We ran optB88-vdW on HfTiN in Cmmm and found that its density of states N(E) averaged over approximately E_F ± 0.4 eV is 0.502 states/eV per atom and its ΔE_mix vs. P42/mnm Ti2N and P42/mnm Hf2N is 4.766 meV per atom. When InCuF5 in C2/c, no. 15 is calculated with r²SCAN+U, the mean net atomic charge of Cu from Bader analysis is 1.48 e, the mean net atomic charge of In from Bader analysis is 2.24 e and the mean net atomic charge of F from Bader analysis is -0.75 e. We ran r2SCAN on Au5Ta in C2/m, no. 12 and found that its interband imaginary permittivity ε″ at 3 eV is 13 and its interband imaginary permittivity ε″ at 5 eV is 7.3. We ran r2SCAN on CdCa2TeO6 in P21/c, no. 14 and found that its E_f is -2.19 eV atom⁻¹. When holes in the valence band of NaKS2O7 in P-1, no. 2 is calculated with HSE06 + spin-orbit coupling (remark: The holes are so heavy that they may hop rather than move in bands, which the calculation assumes), the thermopower at 900 K for a doping level of 1e+18 cm⁻³ is 861 μV K⁻¹, the thermopower at 900 K for a doping level of 1e+19 cm⁻³ is 663 μV K⁻¹, the thermopower at 900 K for a doping level of 1e+20 cm⁻³ is 464 μV K⁻¹ and the thermopower at 900 K for a doping level of 1e+21 cm⁻³ is 264 μV K⁻¹. We ran r²SCAN with HSE06 band edges on iridium diphosphide in P21/c, no. 14 and found that its p-type Fermi-level pinning energy relative to the valence band maximum is -1.11 eV and its n-type pinning energy below the conduction band minimum is -1.27 eV. We ran r²SCAN+U on CoAgFr2F6 in Immm, no. 71 and found that its Néel temperature T_N is 21 K, its T_MFA is 29 K, its Curie–Weiss temperature is -46 K, its magnon bandwidth W is 4.8 meV, its spin-wave velocity along the fastest direction is 3.2 km/s and its smallest spin wave velocity is 1.7 km/s. We ran HSE06 on N_O-Ge_Ga in monoclinic gallium(III) oxide (remark: the host may rearrange around Ge_Ga–N_O(+3)) and found that its (3+/2+) level relative to the valence band maximum is 0.76 eV and its (3+/2+) level's depth below the conduction band minimum is 3.43 eV. When AuY8Ge3Te4 in R-3m, no. 166 is calculated with r²SCAN+rVV10, the n(Ge 4p) per atom summed over filled states is 3.3, the occupied Ge 4p band center relative to the Fermi level is -1.67 eV, the n(Te 5s) per atom summed over filled states is 1.6, the occupied Te 5s band center relative to the Fermi level is -12.11 eV, the n(Te 5p) per atom summed over filled states is 4.6 and the occupied Te 5p band center relative to the Fermi level is -3.75 eV. When CsLaMgBr6 in P-31c is calculated with r²SCAN+rVV10, the hull distance is 88 meV per atom, the energy of cohesion is 3.74 eV atom⁻¹ and the density ρ is 3.56 g/cm3. When CsDyMo2O8 in P2/c (at 300 K) is calculated with r2SCAN, the phononic part of the thermal conductivity for heat flow along the crystallographic a axis is 0.51 W/m-K, the κ_lat (b axis) is 1.2 W/m-K and the phonon thermal conductivity parallel to c is 1.7 W/m-K. When RbCl(100) [Fm-3m]/SrSe(100) [Fm-3m] is calculated with r²SCAN+rVV10 with HSE06 band edges, the valence band offset of RbCl with respect to SrSe is -3.31 eV and the conduction band offset of RbCl with respect to SrSe is 0.0378 eV. When In2Li2Se3S in C2, no. 5 is calculated with r²SCAN+rVV10, the hull distance is 2 meV per atom, the energy of cohesion is 3.51 eV atom⁻¹ and the density ρ is 4.26 g/cm3. We ran HSE06 + spin-orbit coupling on holes in the valence band of triclinic strontium pyrovanadate (remark: The holes are so heavy that they may hop rather than move in bands, which the calculation assumes) and found that its thermopower at 300 K for a doping level of 1e+18 cm⁻³ is 752 μV K⁻¹, its thermopower at 300 K for a doping level of 1e+19 cm⁻³ is 554 μV K⁻¹, its thermopower at 300 K for a doping level of 1e+20 cm⁻³ is 356 μV K⁻¹ and its thermopower at 300 K for a doping level of 1e+21 cm⁻³ is 170 μV K⁻¹. When TcTlLiBr6 in P-31c, no. 163 is calculated with HSE06, the calculated minimum vertical gap between the valence and conduction bands is 2.00 eV. We ran SevenNet-0 (machine-learned potential) on InSnNi in Imma, no. 74 and found that its minimum optical phonon frequency ω_min at the Γ point (imaginary modes negative) is -69.47 cm⁻¹.